NbMn3P4O16 (Pm, no. 6) by PBE+U (remark: another spin order may be lower) → total spin moment 13.99 μB per formula unit